[DFT (r2SCAN)] CaMgAu2Sb2 (space group Pm): convex hull distance ΔE_hull = 11 meV/atom, cohesive energy = 3.31 eV per atom, DOS at EF = 0.05 per eV per atom, unrenormalised electronic heat capacity coefficient = 0.78 mJ/(mol K²), volumetric mass density = 8.00 g/cm3, formation energy E_f calculated with spin–orbit coupling (SOC) = -0.705 eV per atom